* TiP2S6 [P42/m]: r²SCAN calculated energy gap 1.21 eV
* Sc3NiZn2 [Cmmm], (010) surface, 20.6 Å film: optB88-vdW vacuum work function 3.47 eV
* Sc-Pd-Ga compound Sc₂PdGa [Pmma]: r²SCAN electric field gradient V_zz at Pd -3.08 ×10²¹ V/m², asymmetry parameter η of the Pd EFG tensor 0.49, size of the Pd NMR quadrupolar coupling C_Q 49.1 MHz, max. NQR freq. (Pd) 14.1 MHz, electric field gradient V_zz at Ga 3.05 ×10²¹ V/m², asymmetry parameter η of the Ga EFG tensor 0.28
* Fm-3m Au(111) on P63/mmc Li3As(0001): r2SCAN+rVV10 shortest interfacial contact distance 2.49 Å, interface dipole potential step ΔV 2.59 eV
* Y₆CP₂ [P2₁/c]: r²SCAN net magnetization 0.10 T, spin polarization P at the Fermi energy 39 %
* ordered CdSe₀.₂Te₀.₈ [I4̄m2]: PET-OMat-S (machine-learned potential) (remark: without LO-TO splitting) highest-frequency Γ mode without LO–TO splitting 162 cm^-1
* LaMg11Pt [C2/m]: r²SCAN unscreened Drude ħω_p 3.96 eV, minimum Drude plasma frequency over polarization directions 3.59 eV, energy of the lowest-lying plasmon 11.27 eV, plasmonic FOM (−Re ε/Im ε) at 633 nm 0.98, solar absorptance of an opaque sample 27 %, visible light transmission (VLT) through a 10 nm film 26 %
* Zr-Ti-Rh compound ZrTiRh [P4/nmm]: r²SCAN avg. Bader charge (Ti) 0.89 e, avg. Bader charge (Rh) -1.64 e
* bismuth antimonide (BiSb₉) [Cm]: HSE06 bandgap calculated with spin–orbit coupling (SOC) 0.00 eV
* Ca₄AlTi₃Si₄O₁₉F [P1̄]: r²SCAN electron effective mass for density of states calculations 3.4 mₑ, N_C (300 K) 1.6e+20 cm^-3, energy of the next conduction band above the lowest one 0.02 eV, effective mass of a hole (m*_h) 8.3 mₑ, density of states effective mass of holes 7.7 mₑ, effective density of states in the valence band at 300 K 5.4e+20 cm^-3
* L10 IrMn, ε_[001] = +2.25%, uniaxial: HSE06 calculated energy gap 0.00 eV
* Ta-Pd-Ag-Au compound Ta₄Pd₄AgAu₃ [C2], same cell size and shape as V₄Pd₄AgAu₃: PBEsol electronic DOS in a window of about ±0.4 eV centered on the Fermi energy 0.424 states/eV per atom
* Nb-Zn-Al compound NbZn₂Al [P4/mmm]: rMS-RPBEl ΔH_f -0.30 eV per atom
* CaCd3O4 [Pm-3m]: r²SCAN electronic band gap at the r2SCAN level without SOC 0.44 eV
* TlCeP₂S₇ [P2₁/c]: r2SCAN+rVV10 absolute local spin moment on Ce including SOC 0.97 Bohr magnetons, net spin moment μ_S from a spin-orbit calculation 0.99 μB per formula unit
* cesium lead aluminum telluride (CsPbAlTe₃) [Cmcm]: r2SCAN+rVV10 electric field gradient V_zz at Al -2.42 ×10²¹ V/m², asymmetry parameter η of the Al EFG tensor 0.36, size of the Al NMR quadrupolar coupling C_Q 8.57 MHz, max. NQR freq. (Al) 2.51 MHz
* platinum tin oxide (PtSn₁₁O₂₄) [Pmmm]: r²SCAN bulk elastic modulus 212 GPa
* ordered AlP₀.₄As₀.₆ [I4̄m2]: r²SCAN mean atomic volume 21.9 Å^3/atom
* ordered In₀.₈₇₅Ga₀.₁₂₅P [F4̄3m], P-site vacancy, site 16e, (x, y, z) = (0.88, 0.88, 0.88), μ limit with the lowest defect E_form: r2SCAN+rVV10 with HSE06 band edges formation energy (E_F = E_g/2) 1.73 eV
* a-SnInGaSiOx (Sn:In:Ga:Si = 35:26:24:15): r2SCAN+rVV10 (remark: a learned potential made the glass) k_min(300 K) in the Cahill-Pohl model 0.97 W/m·K, Cahill–Pohl κ_min in the high-temperature limit 1.1 W/m·K, longitudinal acoustic velocity 5.27 km s⁻¹, transverse sound velocity v_t 2.74 km s⁻¹
* MnSn(PO₄)₂ [P2₁/m]: r2SCAN+U bulk modulus divided by modulus of rigidity 1.14, v_l 4.83 km s⁻¹, transverse speed of sound 3.07 km s⁻¹, average sound velocity 3.38 km s⁻¹, Debye temp. 435 K, κ_ph,min 1.1 W/m·K
* ordered LiMg₀.₅Hg₁.₅ [P4/mmm]: r²SCAN closest Li–Hg contact distance 2.84 Å, closest Mg–Hg contact distance 2.98 Å
* indium gallium aluminum antimonide (InGa₄AlSb₆) [Cm], (010) surface plane, d_slab = 6.5 Å: HISS+SOC (remark: doubtful: it includes the strain energy of another functional's geometry) surface formation energy 0.52 J m-2
* strontium aluminum oxide (SrAl₂O₄) [C2]: r²SCAN average electron effective mass 0.44 mₑ